- tetragonal YGaN₂ (P4̄m2): PET-MAD-S 1.6 (machine-learned potential) K_0 140 GPa
- rhombohedral NaGeCl₃ (R3c): r2SCAN+rVV10 phonon-renormalised electron mass (Fröhlich polaron) 1.434 mₑ, effective mass of the large hole polaron 0.932 mₑ, electron Fröhlich coupling constant α 3.52, large-polaron binding energy E_p (electrons) 106.3 meV, Fröhlich α_h 3.01, large hole polaron binding energy 90.4 meV
- cubic RbNa₃Br₄ (Pm3̄m): PET-OMAD-S (machine-learned potential) G_Hill 9.80 GPa, E_VRH 25.09 GPa, highest Γ-point phonon frequency of the simulation cell 162.8 1/cm, mixing energy relative to NaBr and RbBr in the Fm3̄m structure 67.91 meV atom⁻¹, ν_H 0.281, polycrystalline longitudinal sound velocity 3.175 km/s
- tetragonal NbPd (P4/mmm): r²SCAN mean atomic volume 16.1 Å³/atom
- cubic CsAu (Fm3̄m): HSE06 calculated minimum direct band gap 2.36 eV
- cubic MgCoH₃ (Pm3̄m), start: r²SCAN: G0W0@r2SCAN r2SCAN+G0W0 band gap 1.71 eV, G0W0/r2SCAN lowest spin-allowed direct bandgap 2.00 eV, spin splitting of the conduction band edge (r2SCAN+G0W0) 0.00 eV, quasiparticle spin splitting of the VB edge in r²SCAN-based G_0W_0 0.00 eV
- CsHo3Te5 (Pnma): r2SCAN+rVV10 crystal density 6.34 g/cc, ΔE vs. competing phases -5 meV atom⁻¹
- monoclinic Sr₂BiTaO₆ (C2/m): r2SCAN with spin-orbit coupling r2SCAN spin splitting at the valence band maximum 0.000 meV, Rashba parameter at the VBM (r2SCAN) 0.00 eV Å, CBM spin splitting (r2SCAN) 0.000 meV, r²SCAN conduction-band-edge Rashba constant 0.00 eV Å, valley splitting at the valence band maximum (r2SCAN) 0.000 meV